{"compound": "monoclinic V2F5", "space_group": "C2/c, monoclinic", "method": "r2SCAN+rVV10", "atomisation energy per atom [eV atom⁻¹]": 5.25, "density of states at the Fermi energy [per eV per atom]": 0.434}